With revPBE+D3(BJ), we obtain for GeSiC2 in #115 (+1% strain along the [001] axis, no transverse cell relaxation) a hole mass (harmonic mean over directions) of 0.424 m_e.
Calculations on Ta3NbC4 in I4/mmm with r2SCAN yield a density of states within about 0.2 eV of the Fermi level of 0.318 states/eV per atom, a shear modulus (Hill average) of 231.7 GPa, a Young's modulus (Hill average) of 564.3 GPa, an elastic constant C11 of 748.7 GPa, an elastic constant C12 of 121.3 GPa and an elastic constant C13 of 129.9 GPa.
With r2SCAN+rVV10, we obtain for LaBrCl2 in #11 a lowest optical vibration of 80 cm⁻¹ and a top vibration frequency of 256 cm⁻¹.
With r2SCAN+rVV10, we obtain for Fe2(OH)3Br in Pm a magnetic moment of 0.00 μB per atom.
Calculations on dipotassium tetrafluorozincate in #139 with HSE06@PBE yield a calculated smallest direct gap of 8.040 eV.
Calculations on L12 ZrIr3 in #221 with PBE yield a lowest optical phonon at the zone centre (negative if imaginary) of 134.3 cm⁻¹.
Calculations on PbSnI4 in #26 with rev-vdW-DF2 yield a density of 5.53 g/cm³ and an energy above competing phases of 1 meV/atom.
With r2SCAN, we obtain for BaP2N4 in #182 a formation energy of -0.98 eV per atom.
With PBE, we obtain for NbNiGa in #63 a bulk modulus of 179 GPa.
With r2SCAN, we obtain for NdAlO3 in R-3c (remark: 4f moments left out) a magnetic moment of 0.00 μB per atom.
With r2SCAN+rVV10, we obtain for Ba4Ca5P6 in P31m a density of 3.28 g/cm³, an energy above competing phases of 24 meV/atom and a cohesive energy of 4.07 eV/atom.
With PBEsol, we obtain for W3Ru in #221 (same cell size and shape as W3Ni) a mean distance to the nearest neighbour of 2.730 Å and a mean distance from the Ru site to its 12 nearest neighbours of 2.730 Å.